Calculated properties

1. In8Ga3Sn4 in #115: r²SCAN colour parameter L* 95, color coordinate a* 0.00, yellowness (b*) 0.00, C* value in CIELAB color space 0.00
2. W3S8O in #65, at 6 GPa: GFN1-xTB (tight binding) min. optical phonon freq. at Γ (imag. as negative) -487.9 cm-1